Computed values

Calculations on the (010) surface of Zn5Co2La [#71] (7.2 Å thick layer) with r2SCAN+rVV10 yield a work function Φ of 4.14 eV. With HISS, we obtain for the (010) surface of CdMgSSe [#26] (21.5 Å thick layer) a computed minimum direct band gap of 3.094 eV. With DFT-r2SCAN, we obtain for HfSc5 [#38] a principal EFG component Vzz at the Hf site of -10.9 ×10²¹ V/m², a ηQ(Hf) of 0.48, a magnitude of the Hf quadrupole coupling constant of 885 MHz and a highest Hf NQR frequency of 185 MHz. With DFT-r2SCAN, we obtain for Ni3Mo3AlTi5 [#35] a D_calc of 7.015 g/cm3, a nearest-neighbor distance averaged over all atoms of 2.619 Å, a length of lattice vector a of 4.356 Å, a b-axis length of 13.09 Å, a unit-cell parameter c of 6.063 Å and a mean nearest-neighbour (NN) distance of titanium for a coordination number of 14 of 2.833 Å. With vdW-DF3-opt2, we obtain for Al7As5Sb2 [#160] a computed minimum direct band gap of 0.612 eV. With PBEsol + spin-orbit coupling, we obtain for zirconium silicon telluride [#129] a Tc (μ* = 0.10) of 0.00 K and a Tc (μ* = 0.16) of 0.00 K. With DFT-r2SCAN, we obtain for Ag4CaP2 [#166] an ε″ (interband, 0.5 eV) of 8.3, an ε″ (interband, 0.75 eV) of 4.8, an ε″ (interband, 1 eV) of 3.9, an ε″ (interband, 1.25 eV) of 4.1, an ε″ (interband, 1.5 eV) of 5.5 and an ε″ (interband, 2 eV) of 20. Calculations on the zirconium trisulfide monolayer/1T-TaS2 interface with r2SCAN+rVV10 yield a work of adhesion W_adh for rigid separation of 0.276 J/m², an interface distance d of 3.29 Å and a work function Φ of the contact of 5.20 eV.